FeGe16Si6O44(PO4) in P1, no. 1
functional: DFT (r2SCAN)
volume per atom: 13.3 Å³/atom

RbTlMnSe2 in C2/m, no. 12
functional: hybrid DFT (HSE06)
calculated smallest direct band-gap energy E_g,dir: 2.51 eV
calculated fundamental gap including spin–orbit effects: 2.15 eV

PdSnS in P2_13, no. 198
functional: DFT (r2SCAN)
Pd root mean square displacement (1D RMSD) at 0 K: 0.035 Å
Sn root mean square displacement (1D RMSD) at 0 K: 0.036 Å
S root mean square displacement (1D RMSD) at 0 K: 0.048 Å

Ba2NbWO6 in Fm-3m, (110) surface, ending in half a plane of O over Ba2NbWO2, from the bulk band edges
functional: r²SCAN+U
CBM depth below vacuum: 3.27 eV

CaZnOSe in Pca2_1, no. 29
functional: DFT (r2SCAN)
hole eff. mass (c direction): 0.91 m₀
hole mass along the a-axis: 2.2 m₀
effective mass of holes in the b direction: 31 m₀

Mg4Te3Se in Pm-3m, no. 221
functional: GW (G0W0@r²SCAN)
calculated energy band gap: 1.53 eV

CuSbSe2 in R3m, no. 160
functional: r²SCAN+rVV10
electric field gradient V_zz at Cu: 10.1 ×10²¹ V/m²
EFG asymmetry parameter η at the Cu site: 0.00
unsigned quadrupole coupling constant (QCC) of Cu: 53.5 MHz
highest pure quadrupole resonance frequency of copper: 26.7 MHz
electric field gradient V_zz at Sb: 0.04 ×10²¹ V/m²
EFG asymmetry parameter η at the Sb site: 0.00

TiW3 in Fm-3m, no. 225, at a temperature of 600 K
functional: DFT (r2SCAN)
cubic anharmonic force as a percentage of the harmonic force at classical thermal displacements: 12
Γ_4ph as a percentage of Γ_total for heat-carrying phonons: 8
Wigner coherence term as a percentage of total κ_L: 0.00

Ni2Rh in Cmcm
functional: DFT (r2SCAN)
mean imaginary part of the interband dielectric function from 800 to 2500 nm: 59

IrCu2Zn in P4/mmm, no. 123
functional: DFT (r2SCAN)
average Bader charge of Ir: -0.73 e
average Bader charge of Cu: 0.13 e
average Bader charge of Zn: 0.46 e

Au2N2C2SO in Pm, no. 6, +3% isotropic strain within the (001) plane
functional: PET-OMat-S+D3(BJ) (machine-learned potential)
energy relative to the unstrained structure: 1.902 meV atom⁻¹
mean in-plane normal stress in the tension-positive convention: 0.560 GPa

Sr5LaMg6 in Immm, no. 71
functional: DFT (r2SCAN)
E_form: -0.05 eV atom⁻¹

orthorhombic NiSi (011) on top of cubic InSb (100)
functional: r²SCAN+rVV10 with HSE06 band edges
remark: this method failed a lab check: a barrier's change between two metals on one substrate
electron barrier height: -0.06 eV

Na4CrNp3N8 in C2/m, no. 12
functional: DFT (r2SCAN)
Fermi-level density of states g(E_F) in the presence of SOC: 0.07 per eV per atom

Mn2RhAuN in P4/mmm, no. 123
functional: DFT (r2SCAN)
3d orbital population per Mn atom (occupied states): 5.4
barycentre of the filled part of the Mn 3d band referenced to the Fermi energy: -3.18 eV
4d orbital population per Rh atom (occupied states): 8.2
barycentre of the filled part of the Rh 4d band referenced to the Fermi energy: -2.37 eV
5d orbital population per Au atom (occupied states): 9.7
barycentre of the filled part of the Au 5d band referenced to the Fermi energy: -4.81 eV

cubic MgAg (100) on top of rhombohedral ScAlCO (01-12)
functional: r²SCAN+rVV10
remark: this method failed a lab check: work of separation
work of separation per unit area: 1.37 J/m²